DFT results

DFT (r2SCAN) predicts that KTa3O8 [#14] has a percentage of the positive CTE contribution offset by negative-Grüneisen modes at 300 K (r2SCAN) of 1 %, an orientationally averaged coefficient of linear thermal expansion αL at 300 K from fully quasiharmonic r²SCAN calculations of 9.4 ppm/°C and a thermoelastic relaxation strength at 300 K (r2SCAN) of 7.05 parts per thousand.

DFT (r2SCAN) gives TiCoNi2 [#38] a percentage of the positive CTE contribution offset by negative-Grüneisen modes at 300 K (r2SCAN) of 0.00 %, an orientationally averaged coefficient of linear thermal expansion αL at 300 K from fully quasiharmonic r²SCAN calculations of 10.7 ppm/°C and a thermal mismatch stress per kelvin on silicon (r2SCAN thermal expansion) of 2.72 MPa/K.

DFT (r2SCAN) predicts that YMgCo2Ni2 [#44] has a percentage of the positive CTE contribution offset by negative-Grüneisen modes at 300 K (r2SCAN) of 0.00 % and an orientationally averaged coefficient of linear thermal expansion αL at 300 K from fully quasiharmonic r²SCAN calculations of 12.3 ppm/°C.

DFT (r2SCAN) predicts that CaAl2Si6O16 [#1] has a percentage of the positive CTE contribution offset by negative-Grüneisen modes at 300 K (r2SCAN) of 23 % and an orientationally averaged coefficient of linear thermal expansion αL at 300 K from fully quasiharmonic r²SCAN calculations of 7.5 ppm/°C.

DFT (r2SCAN) predicts that zinc cobaltite (ZnCo2O4) [#160] has a percentage of the positive CTE contribution offset by negative-Grüneisen modes at 300 K (r2SCAN) of 2 % and an orientationally averaged coefficient of linear thermal expansion αL at 300 K from fully quasiharmonic r²SCAN calculations of 6.1 ppm/°C.

DFT (r2SCAN) predicts that double perovskite Ba2MnReO6 has a percentage of the positive CTE contribution offset by negative-Grüneisen modes at 300 K (r2SCAN) of 2 % and an orientationally averaged coefficient of linear thermal expansion αL at 300 K from fully quasiharmonic r²SCAN calculations of 11.8 ppm/°C.